GGA-PBEsol run on Ag2O3 [Fdd2] finished: unit cell volume = 493.1 Å³, number of atoms in the cell = 40, volume per atom = 12.33 Å³
GGA-PBEsol run on MoNb₂SiGe₅ [#5] finished: volume of the conventional unit cell = 274.9 Å³, number of atoms in the cell = 18
HSE run on La₃BaCsSb₂TeSeS [#160] finished: cell volume (hexagonal axes) = 1105 Å³, number of atoms in the cell = 30, volume per atom = 36.84 Å³
r2SCAN+D3(BJ) run on BeCl₂ [#164] finished: conventional cell volume = 51.67 Å³, number of formula units Z = 1
r²SCAN run on ZrSiO₄ [#141] finished: cell volume (24 atoms) = 263.0 Å³
r²SCAN run on PbCu₂Er₂ [#127] finished: conventional cell volume = 207.6 Å³, number of formula units Z = 2, volume per atom = 20.76 Å³
GGA-PBEsol run on WVN2 [P-3m1] finished: unit cell volume (Z = 1) = 36.93 Å³, volume per atom = 9.232 Å³
GGA-PBEsol run on Ti2RuNi2Ga5 [P4/mmm] finished: unit-cell volume (Z = 1) = 135.7 Å³
r2SCAN+rVV10 run on Na3AsS3 [R3c] finished: volume of the conventional unit cell (hexagonal axes) = 904.3 Å³, number of formula units Z = 6, volume per atom = 21.53 Å³
r²SCAN run on Tl₂Pd [#140] finished: volume of the unit cell = 270.2 Å³, number of formula units Z = 4
optPBE-vdW run on WSeTe [#12] finished: unit cell volume = 301.7 Å³, number of formula units Z = 4
r2SCAN+U run on Ag3Ni2F7 [C2/m] finished: unit cell volume (24 atoms) = 313.7 Å³, volume per atom = 13.07 Å³
r2SCAN+rVV10 run on BaNaSeF [#129] finished: cell volume V (8 atoms) = 190.6 Å³
r²SCAN run on Nb₂SiO₅ [#12] finished: cell volume (Z = 4) = 367.0 Å³
HSEsol run on Mg₃BeS₄ [#215] finished: cell volume (8 atoms) = 159.9 Å³
r2SCAN+rVV10 run on Al₄InCuS₈ [#160] finished: unit-cell volume (hexagonal axes, 42 atoms) = 770.3 Å³